formula	space group	case	theory	remark	result
CaTi(PO$_{4}$)$_{2}$	C2/m	-	r2SCAN shifted to the HSE06 gap	-	refractive index along the b axis at 589 nm 1.82; refractive index n for 589 nm light polarised at 22° to the c axis 1.83; RI at 589 nm (vibration direction 23° from a) 1.90
EuLiTeH	P4/nmm	-	SevenNet-0 (machine-learned potential)	-	volume per atom 20.5 Å³/atom
ZrPt$_{12}$In$_{3}$	P4/mmm	-	r2SCAN	-	ρλ along the worst axis 21.1 ×10⁻¹⁶ Ω m²
C$_{11}$H$_{14}$N$_{2}$OS	P$\bar{1}$	-	r2SCAN+rVV10	-	E(VB) − E(VB−1) 0.08 eV
CuMg$_{2}$O$_{3}$	P2$_{1}$/c	-	r2SCAN+U+rVV10	-	modulus of rigidity 106 GPa; Young's modulus E 264 GPa
Cs2Ge3Br8	C2/m	-	r2SCAN+rVV10	-	E_above_hull 81 meV per atom; cohesive energy 2.97 eV per atom; density 3.89 g/cm^3
Cs$_{4}$AuCuAs$_{2}$	C2/m	+0.75% uniaxial strain along [100]	PBEsol	-	lowest Γ-point phonon frequency excluding acoustic modes (imaginary reported as negative) 35.66 cm-1
TiNb	P21/m	-	r2SCAN	-	volume per atom 17.6 Å³/atom
caesium niobate	P2$_{1}$/c	-	r2SCAN	-	E_above_hull 0.0 meV per atom; cohesive energy 5.86 eV per atom; density 4.79 g/cm^3
Ag$_{2}$ReCl$_{7}$	C2/c	-	r2SCAN+rVV10	-	ρλ along the worst axis 227 ×10⁻¹⁶ Ω m²; spin polarization of the current 100 %
RbNaTlSb	R3m	-	r2SCAN + spin-orbit coupling	-	r2SCAN+SOC band gap 0.52 eV
Li$_{7}$NbO$_{6}$	R3	at 300 K	r2SCAN	-	κ$_{ph}$ 3.8 W m-1 K-1; lattice thermal conductivity κ$_{pure}$ of isotopically pure material 3.8 W m-1 K-1; κ$_{L}$ at 100 nm grain size 3.1 W m-1 K-1; phononic thermal diffusivity 1.2 mm²/s; constant-volume volumetric heat capacity ρc_v 3.24 MJ/(m³ K); heat-capacity-weighted phonon–phonon linewidth in per cent of frequency 4.7
Tl$_{2}$CeAs$_{2}$O$_{6}$	C2/m	-	HSE06	-	calculated electronic band gap 1.96 eV
Ga$_{3}$AsSb$_{2}$	P6$_{3}$mc	-	LDA	doubtful: it includes the strain energy of another functional's geometry	formation enthalpy -0.14 eV per atom
lithium niobite (LiNbO$_{2}$)	-	-	a fit to the RPA's screening (on r2SCAN's bands)	-	range-separation parameter 1.43 Å⁻¹
Y$_{3}$GaO$_{6}$	Cmc2$_{1}$	-	HSE06+BSE	-	reflectivity at 589 nm 11.89 %; refractive index at 589 nm 2.053
NbCoAuZn	P4mm	-	r2SCAN	-	electric field gradient V$_{zz}$ at Zn -0.46 ×10²¹ V/m²; Zn quadrupolar asymmetry parameter η$_{Q}$ 0.00; absolute value of eQV_zz/h at the zinc nucleus 1.35 MHz; highest NQR transition frequency for Zn 0.405 MHz
TiTa7Fe4Ir6Sn8	P-4m2	-	r2SCAN	-	bulk modulus B$_{0}$ 183 GPa
NbRu$_{2}$Zn	Fm$\bar{3}$m	at 10 GPa	PET-MAD-S 1.6 (machine-learned potential)	without LO-TO splitting	top zone-centre optical mode 221 cm-1
rhombohedral Ce1 F12 Pd3 Rb2	R-3m	-	r2SCAN	-	E_above_hull 108 meV per atom; cohesive energy 4.01 eV per atom; density 4.51 g/cm^3
BaMn$_{2}$Sn$_{2}$	I4/mmm	neutral He interstitial (He$_{i}$), 25-atom cell, from the pure elements	PBEsol	-	energy of formation 1.63 eV
Ni$_{2}$Cu$_{3}$In$_{5}$	P3m1	-	PET-OMat-S (machine-learned potential)	-	volume per atom 18.4 Å³/atom
CsSnTeS$_{2}$	P1	-	PBEsol	doubtful	static relative permittivity 10.8
C-type dysprosium(III) oxide(201) slab	-	O-terminated, with Dy, DyO$_{2}$, 2 O and O beneath, from the bulk band edges	r2SCAN	4f levels left out	surface ionization potential 6.13 eV
monolayer BiOCl on Mo(111)	-	-	r2SCAN+rVV10	the sheet didn't stay whole	energy per unit area to separate the interface into unrelaxed slabs 0.803 J m-2; interfacial spacing 2.33 Å; WF of the contact 4.08 eV; shift of the vacuum level caused by the 2D overlayer 0.0178 eV
Ga$_{2}$AlNP$_{2}$	I$\bar{4}$m2	-1.5% uniaxial strain along [001]	MS-PBEl	-	volume per atom 17.2 Å³/atom
Na$_{4}$PdGeO$_{6}$	C2	-	r2SCAN	-	electron effective mass m* 4.10 mₑ
MnAu(211) slab	P4/mmm	-	r2SCAN	-	surface energy σ 1.32 J m-2
cubic Ir1 Nb1 O6 Pb2	Fm-3m	-	PBEsol	-	electron effective mass m* 0.27 mₑ
WAlO4	C2/m	+1% biaxial strain in the (010) plane	HSE06	-	calculated electronic band gap 2.32 eV
LaNbNi$_{10}$	Pmmm	-	r2SCAN + spin-orbit coupling	-	spin magnetization μ₀M 0.23 T
wolframite-type gallium tantalate	-	p-type carriers	HSE06 + spin-orbit coupling	-	Seebeck coefficient at 600 K and a carrier concentration of 1e+18 cm⁻³ 838 uV/K; Seebeck coefficient at 600 K and a carrier concentration of 1e+19 cm⁻³ 640 uV/K; Seebeck coefficient at 600 K and a carrier concentration of 1e+20 cm⁻³ 442 uV/K; Seebeck coefficient at 600 K and a carrier concentration of 1e+21 cm⁻³ 249 uV/K